Compound & Space group & System & Method & Remark & Result \\
\hline
BaCu$_{6}$Ge$_{2}$S$_{8}$ & Pbcm & N on the S site, site 4d at 0.42 0.77 0.25 & DD-RSH-CAM & further charges may be stable & transition level above valence band (0/-1) 0.69 eV; transition level below conduction band (0/-1) 1.90 eV \\
cesium hydroxide (CsOH) & Pnma & K on the Cs site & r2SCAN with HSE06 band edges & - & transition level above valence band (0/-1) 5.25 eV; transition level below conduction band (0/-1) 0.17 eV \\
CsCdP3O9 & Pnma & In on Cd's site & DD-RSH-CAM & - & transition level above valence band (+1/-1) 7.31 eV; transition level below conduction band (+1/-1) 2.25 eV \\
Pb$_{3}$ZrTi$_{2}$O$_{9}$ & Cm & Ti vacancy, site 2a at 0.65 0 0.17 & r2SCAN with HSE06 band edges & further charges may be stable & transition level above valence band (+1/0) 0.29 eV; transition level below conduction band (+1/0) 3.09 eV; transition level above valence band (0/-4) 0.55 eV; transition level below conduction band (0/-4) 2.84 eV \\
hafnium disulfide (HfS$_{2}$) & P6$_{3}$/mmc & H interstitial defect & hybrid DFT (HSE06) & - & transition level above valence band (+1/0) 1.85 eV; transition level below conduction band (+1/0) 0.03 eV \\
InAl$_{2}$As$_{3}$ & Cc & Mg on the In site & r2SCAN+rVV10 with HSE06 band edges & - & transition level above valence band (0/-1) 0.04 eV; transition level below conduction band (0/-1) 1.99 eV \\
zinc blende Si$_{0.5}$Ge$_{0.5}$ & - & Si vacancy neighboring P on the Si site, an ordered alloy & DFT (r2SCAN) & P_Si–v_Si(+1) can rearrange into a lower defect; P_Si–v_Si can rearrange into a lower defect & transition level above valence band (+1/0) -0.01 eV \\
rhombohedral bismuth triiodide & - & Sn on the Bi site & r2SCAN+rVV10 with HSE06 band edges & - & transition level above valence band (0/-1) 1.36 eV; transition level below conduction band (0/-1) 1.72 eV \\